First-principles data

In2O3 (space group P63/mmc) was studied in DFT-HSE06, where its cell volume (Z = 2) equals 133.5 Å³.
Within HSE06+D3(BJ), Cu2BrI (space group P42cm) is found to have a cell volume of 210.9 Å³ and a number of formula units Z of 2.
Within PBEsol, at 300 K with vibrations, on the crystal relaxed again in that, Ni2SiO4 spinel is found to have a cell volume of 520.2 Å³ and a number of formula units Z of 8.
Within DFT-PBEsol, Sn2Ge3S2Te3 (space group Cm) is found to have a cell volume of 505.5 Å³ and a number of formula units Z of 2.
TiV8 (space group I4/mmm) was studied in DFT-r2SCAN, where its cell volume (18 atoms) equals 254.9 Å³ and its volume per atom equals 14.16 Å³.
Within DFT-PBEsol, NbTaHfC3 (space group I4mm, tetragonal) is found to have a cell volume of 136.2 Å³ and a number of atoms in the cell of 12.
Within DFT-r2SCAN, TlKI2 (space group R-3m, rhombohedral) is found to have a cell volume (hexagonal axes) of 532.8 Å³ and a number of formula units Z of 3.
Within DFT-PBE, Pb4S3Te (space group Cm, monoclinic) is found to have a cell volume of 579.5 Å³ and a number of formula units Z of 2.
Within DFT-PBEsol, Ag4TeO5 (space group I4, tetragonal) is found to have a cell volume (20 atoms) of 267.7 Å³.
Within DFT-PBE, B2 ScPt (space group Pm-3m) is found to have a cell volume of 35.94 Å³, a number of formula units Z of 1 and a volume per atom of 17.97 Å³.
Li2MgSiS4 (space group C2, monoclinic) was studied in PET-MAD-S 1.6 (machine-learned potential), where its cell volume (Z = 2) equals 324.3 Å³ and its volume per atom equals 20.27 Å³.
LaCeAs2O8 (space group I-4m2, tetragonal) was studied in r2SCAN+U, where its cell volume equals 356.2 Å³ and its number of atoms in the cell equals 24.
Within DFT-PBEsol, Ga2S2Se (space group I41md, tetragonal) is found to have a cell volume (20 atoms) of 488.4 Å³.
Within DFT-PBEsol, Sc3AlN4 (space group Pm-3m) is found to have a cell volume of 84.53 Å³ and a number of formula units Z of 1.
Al3InP4 (space group P-43m, cubic) was studied in r2SCAN+D3(BJ), where its cell volume (8 atoms) equals 171.0 Å³.
V2TaNbO8 (space group Pm, monoclinic) was studied in DFT-PBE, where its cell volume equals 135.9 Å³ and its number of atoms in the cell equals 12.